DFT results

At the DFT (r2SCAN) level, Sc2PdAl3 in R-3m shows an energy above hull (E_hull) of 0.0 meV/atom, a cohesive energy per atom of 4.56 eV/atom, a DOS at EF of 0.63 per eV per atom, a bare Sommerfeld coefficient of 8.94 mJ/(mol K²) and a volumetric mass density of 4.40 g cm⁻³. According to DFT (r2SCAN), Ti3Ag2In3 in Immm has an energy above hull (E_hull) of 46 meV/atom, a cohesive energy per atom of 3.52 eV/atom, a DOS at EF of 0.44 per eV per atom, a bare Sommerfeld coefficient of 8.32 mJ/(mol K²) and a volumetric mass density of 7.84 g cm⁻³. According to DFT (r2SCAN), TbRhSb in Pnma (remark: 4f levels left out) has an energy above hull (E_hull) of 0.0 meV/atom, a DOS at EF of 0.47 per eV per atom, a bare Sommerfeld coefficient of 3.36 mJ/(mol K²), a volumetric mass density of 9.99 g cm⁻³ and an E_form (SOC) of -1.121 eV/atom. According to DFT (r2SCAN), Ca3Pd4In2 in C2/m has an energy above hull (E_hull) of 38 meV/atom, a cohesive energy per atom of 3.77 eV/atom, a DOS at EF of 0.48 per eV per atom, a bare Sommerfeld coefficient of 10.17 mJ/(mol K²) and a volumetric mass density of 6.32 g cm⁻³. According to DFT (r2SCAN), LiRh2Ga in Fm-3m has an energy above hull (E_hull) of 9 meV/atom, a cohesive energy per atom of 4.38 eV/atom, a DOS at EF of 0.52 per eV per atom, a bare Sommerfeld coefficient of 4.88 mJ/(mol K²) and a volumetric mass density of 9.18 g cm⁻³. At the DFT (r2SCAN) level, Ag3InGa3 in P6_3/mmc shows an energy above hull (E_hull) of 114 meV/atom, a cohesive energy per atom of 2.71 eV/atom, a DOS at EF of 0.39 per eV per atom, a bare Sommerfeld coefficient of 6.44 mJ/(mol K²) and a volumetric mass density of 7.83 g cm⁻³. According to DFT (r2SCAN), Sc4Ni2RhZn in R-3m has an energy above hull (E_hull) of 17 meV/atom, a cohesive energy per atom of 4.63 eV/atom, a DOS at EF of 0.59 per eV per atom, a bare Sommerfeld coefficient of 11.20 mJ/(mol K²) and a volumetric mass density of 5.83 g cm⁻³. At the DFT (r2SCAN) level, Y4MgPdZn2 in R-3m shows an energy above hull (E_hull) of 16 meV/atom, a cohesive energy per atom of 3.60 eV/atom, a DOS at EF of 0.63 per eV per atom, a bare Sommerfeld coefficient of 11.84 mJ/(mol K²) and a volumetric mass density of 5.49 g cm⁻³. At the DFT (r2SCAN) level, Rh4SnSb in Cmcm shows an energy above hull (E_hull) of 36 meV/atom, a cohesive energy per atom of 4.94 eV/atom, a DOS at EF of 0.70 per eV per atom, a bare Sommerfeld coefficient of 9.96 mJ/(mol K²), a volumetric mass density of 11.33 g cm⁻³ and an E_form (SOC) of -0.336 eV/atom. At the DFT (r2SCAN) level, V2Pd8Cu in Immm shows an energy above hull (E_hull) of 77 meV/atom, a cohesive energy per atom of 4.34 eV/atom, a DOS at EF of 0.52 per eV per atom, a bare Sommerfeld coefficient of 13.5 mJ/(mol K²) and a volumetric mass density of 10.41 g cm⁻³. At the DFT (r2SCAN) level, La5Zn2Al in I4/mcm shows an energy above hull (E_hull) of 33 meV/atom, a cohesive energy per atom of 3.54 eV/atom, a DOS at EF of 1.01 per eV per atom, a bare Sommerfeld coefficient of 19.12 mJ/(mol K²) and a volumetric mass density of 5.95 g cm⁻³. According to DFT (r2SCAN), LaFeGeH in P4/nmm has an energy above hull (E_hull) of 59 meV/atom, a cohesive energy per atom of 4.31 eV/atom, a DOS at EF of 0.08 per eV per atom, a bare Sommerfeld coefficient of 0.76 mJ/(mol K²) and a volumetric mass density of 6.52 g cm⁻³. According to DFT (r2SCAN), Mn2NiGaN in P4/mmm has an energy above hull (E_hull) of 131 meV/atom, a cohesive energy per atom of 4.11 eV/atom, a DOS at EF of 0.33 per eV per atom, a bare Sommerfeld coefficient of 3.90 mJ/(mol K²) and a volumetric mass density of 7.17 g cm⁻³. According to DFT (r2SCAN), Hf4Co2Ga5 in P2/m has an energy above hull (E_hull) of 86 meV/atom, a cohesive energy per atom of 4.92 eV/atom, a DOS at EF of 0.41 per eV per atom, a bare Sommerfeld coefficient of 10.7 mJ/(mol K²), a volumetric mass density of 10.61 g cm⁻³ and an E_form (SOC) of -0.460 eV/atom. At the DFT (r2SCAN) level, K4AmNb5O15 in C2/m shows an energy above hull (E_hull) of 0.0 meV/atom, a cohesive energy per atom of 6.06 eV/atom, a DOS at EF of 0.18 per eV per atom, a bare Sommerfeld coefficient of 10.8 mJ/(mol K²), a volumetric mass density of 5.71 g cm⁻³ and an E_form (SOC) of -2.841 eV/atom. According to DFT (r2SCAN), HfTi2TaN4 in P2/m has an energy above hull (E_hull) of 101 meV/atom, a cohesive energy per atom of 7.04 eV/atom, a DOS at EF of 0.41 per eV per atom, a bare Sommerfeld coefficient of 7.68 mJ/(mol K²), a volumetric mass density of 10.27 g cm⁻³ and an E_form (SOC) of -1.686 eV/atom. At the DFT (r2SCAN) level, V2CrMn3 in P4/mmm shows an energy above hull (E_hull) of 0.0 meV/atom, a cohesive energy per atom of 3.92 eV/atom, a DOS at EF of 0.33 per eV per atom, a bare Sommerfeld coefficient of 4.62 mJ/(mol K²) and a volumetric mass density of 6.45 g cm⁻³. According to DFT (r2SCAN), CrIr2Al8 in Immm has an energy above hull (E_hull) of 32 meV/atom, a cohesive energy per atom of 4.79 eV/atom, a DOS at EF of 0.12 per eV per atom, a bare Sommerfeld coefficient of 3.1 mJ/(mol K²), a volumetric mass density of 6.68 g cm⁻³ and an E_form (SOC) of -0.559 eV/atom. According to r2SCAN+rVV10, Sr2CaLaSe4 in P2/m has an energy above hull (E_hull) of 43 meV/atom, a cohesive energy per atom of 4.95 eV/atom, a DOS at EF of 0.26 per eV per atom, a bare Sommerfeld coefficient of 4.96 mJ/(mol K²) and a volumetric mass density of 4.88 g cm⁻³. According to DFT (r2SCAN), Sc5NiZn4 in P4/mmm has an energy above hull (E_hull) of 3 meV/atom, a cohesive energy per atom of 3.48 eV/atom, a DOS at EF of 0.71 per eV per atom, a bare Sommerfeld coefficient of 16.7 mJ/(mol K²) and a volumetric mass density of 5.07 g cm⁻³. At the DFT (r2SCAN) level, VPt12Ga3 in P4/mmm shows an energy above hull (E_hull) of 4 meV/atom, a cohesive energy per atom of 5.58 eV/atom, a DOS at EF of 0.66 per eV per atom, a bare Sommerfeld coefficient of 25.1 mJ/(mol K²), a volumetric mass density of 18.13 g cm⁻³ and an E_form (SOC) of -0.468 eV/atom. At the r2SCAN+rVV10 level, Y2MgSe in R-3m shows an energy above hull (E_hull) of 87 meV/atom, a cohesive energy per atom of 4.29 eV/atom, a DOS at EF of 0.67 per eV per atom, a bare Sommerfeld coefficient of 6.32 mJ/(mol K²) and a volumetric mass density of 4.32 g cm⁻³. According to DFT (r2SCAN), Hf2RhSi2 in P4/mbm has an energy above hull (E_hull) of 6 meV/atom, a cohesive energy per atom of 6.51 eV/atom, a DOS at EF of 0.45 per eV per atom, a bare Sommerfeld coefficient of 5.25 mJ/(mol K²), a volumetric mass density of 10.61 g cm⁻³ and an E_form (SOC) of -1.008 eV/atom. At the DFT (r2SCAN) level, Ta4BC in P2/m shows an energy above hull (E_hull) of 85 meV/atom, a cohesive energy per atom of 8.18 eV/atom, a DOS at EF of 0.51 per eV per atom, a bare Sommerfeld coefficient of 7.20 mJ/(mol K²), a volumetric mass density of 14.59 g cm⁻³ and an E_form (SOC) of -0.585 eV/atom.